First-principles data

Calculations on Bi6MgO7(PO4)2 (C2) with r2SCAN yield an effective hole mass parallel to b of 10 mₑ, a hole effective mass at 6 degrees from the crystallographic a direction of 14 mₑ and a hole effective mass at 6° from the normal to the ab plane of 42 mₑ.
Calculations on Sc3PdZn8 (R3m) with r2SCAN yield a L* value of 79, a color coordinate a* of 3, a b* of 8 and a CIELAB chroma of 8.
With r2SCAN, we obtain for hexagonal GaMn3 a magnitude of the Ga quadrupole coupling constant of 3.74 MHz and a maximum gallium nuclear quadrupole resonance (NQR) frequency of 2.06 MHz.
Calculations on AlFe4Hf (F-43m) with r2SCAN (remark: metallic, and in good metals electrons carry most of the heat) yield a Pugh ratio (K/G) of 1.70, a longitudinal speed of sound of 5.22 km s⁻¹, a S-wave velocity VS of 3.00 km s⁻¹, a vm of 3.33 km s⁻¹, a Debye temperature TD of 418 K and a minimum lattice thermal conductivity of 1.1 W m-1 K-1.